Bi2O2(TeO3) in Aem2, Fe_Te | r2SCAN+rVV10 with HSE06 band edges | E(0/2+) - E_VBM 1.29 eV | E_CBM - E(0/2+) 1.85 eV | E(2−/1−) - E_VBM 2.08 eV | E_CBM - E(2−/1−) 1.06 eV
lanthanum arsenide (LaAs2) in P21/c, S_As, site multiplicity 4, Wyckoff letter e, coordinates 0.46 0.15 0.67 | r2SCAN+rVV10 with HSE06 band edges (remark: further charges may be stable) | E(1−/1+) - E_VBM 0.06 eV | E_CBM - E(1−/1+) 0.34 eV